Calculated properties

Be<sub>2</sub>TiN<sub>2</sub> in #164 was studied in r²SCAN, where its unit cell volume equals 38.05 Å³, its number of formula units Z equals 1 and its volume per atom equals 7.610 Å³.

Mg2Sn4CN in P-3m1 was studied in r²SCAN, where its unit-cell volume equals 152.6 Å³, its number of atoms in the cell equals 8 and its volume per atom equals 19.07 Å³.

TaNb<sub>2</sub>Cr<sub>2</sub>Mo in #65 was studied in HSE12, where its volume of the conventional unit cell (12 atoms) equals 184.0 Å³.

Ce<sub>3</sub>Ga in #221 was studied in MACE-MPA-0 (machine-learned potential), where its unit cell volume equals 101.6 Å³ and its number of formula units Z equals 1.

Within PET-OMat-S (machine-learned potential), NiAs-type MnSe in P63/mmc is found to have a cell volume V of 76.50 Å³, a number of atoms in the cell of 4 and a volume per atom of 19.12 Å³.

Mn<sub>4</sub>F<sub>11</sub> in #1 was studied in r²SCAN+U+rVV10, where its volume of the unit cell equals 196.6 Å³, its number of formula units Z equals 1 and its volume per atom equals 13.11 Å³.

Ta<sub>2</sub>WRu in #123 was studied in LDA, where its unit cell volume equals 62.64 Å³ and its number of formula units Z equals 1.

Within r²SCAN+rVV10, CsGaI4 in I222 is found to have a volume of the conventional unit cell (Z = 2) of 573.5 Å³.

NbMo in #221 was studied in GGA-PBEsol, where its volume of the unit cell (Z = 1) equals 32.52 Å³ and its volume per atom equals 16.26 Å³.

Ga<sub>4</sub>Al<sub>2</sub>P<sub>3</sub>Sb<sub>2</sub>As in #146 was studied in PET-OMat-S (machine-learned potential), where its cell volume (hexagonal axes) equals 868.4 Å³ and its number of formula units Z equals 3.

NbW in #156 was studied in PET-OMAD-S (machine-learned potential), where its volume of the conventional unit cell equals 102.6 Å³ and its number of atoms in the cell equals 6.

Within r²SCAN0, L12 Pd<sub>3</sub>Pb is found to have a unit cell volume of 66.32 Å³ and a number of atoms in the cell of 4.